Calculated properties

When Y10AlGe5 [Amm2, #38] is calculated with DFT (r2SCAN), the cell volume (32 atoms) is 819.5 Å³.
We ran r2SCAN+rVV10 on copper monotelluride [P-3m1, #164] and found that its cell volume is 93.84 Å³ and its number of formula units Z is 2.
When InGaAl2P4 [Amm2, #38] is calculated with DFT (r2SCAN), the cell volume is 347.2 Å³, the number of atoms in the cell is 16 and the volume per atom is 21.70 Å³.
We ran PET-OMAD-S (machine-learned potential) on SrCa3F8 [Pm-3m] and found that its cell volume (12 atoms) is 167.0 Å³.